Simulation summary

crystal  space group  method  volume of the unit cell (6 atoms) [Å³]
trigonal FeCoSi  P3m1  PET-OMat-S (machine-learned potential)  65.66